When hexagonal GeIrTi in P-6m2 is calculated with OFR2, the cell volume is 44.51 Å³ and the number of formula units Z is 1.
When rhombohedral AlGa3N4 in R3m is calculated with r2SCAN+D4, the volume of the unit cell (hexagonal axes) is 264.7 Å³, the number of formula units Z is 3 and the volume per atom is 11.03 Å³.
We ran SCAN+rVV10 on orthorhombic Rh2Ru in Immm and found that its unit cell volume is 80.43 Å³ and its number of formula units Z is 2.
We ran PET-OMat-S (machine-learned potential) on tetragonal HfNbNi2 in P4/mmm and found that its cell volume (Z = 1) is 61.10 Å³.
We ran r2SCAN+rVV10 on AsI3 in R-3 and found that its cell volume (hexagonal axes) is 905.8 Å³, its number of atoms in the cell is 24 and its volume per atom is 37.74 Å³.
When cubic Hf4N in Pm-3m is calculated with DFT (LDA), the unit cell volume is 85.79 Å³ and the number of formula units Z is 1.
When VS2 in R-3m is calculated with rev-vdW-DF2, the unit cell volume (hexagonal axes) is 154.2 Å³, the number of formula units Z is 3 and the volume per atom is 17.13 Å³.
When cubic HfO6PbSr2 in Fm-3m is calculated with DFT (LDA), the unit cell volume is 558.4 Å³ and the number of atoms in the cell is 40.
We ran DFT (PBEsol) on monoclinic CuInO8W2 in P2 and found that its unit-cell volume (Z = 1) is 138.7 Å³ and its volume per atom is 11.56 Å³.
We ran DFT (r2SCAN) on MgNiO3 in R-3 and found that its unit cell volume (hexagonal axes, Z = 6) is 278.5 Å³.
We ran PET-MAD-S 1.6 (machine-learned potential) on cubic Ge4Si3Sn in P-43m and found that its cell volume V is 184.7 Å³, its number of formula units Z is 1 and its volume per atom is 23.08 Å³.
We ran PET-MAD-S 1.6 (machine-learned potential) on orthorhombic ordered KCuSe0.75S0.25 in Imm2 and found that its cell volume V (24 atoms) is 566.7 Å³.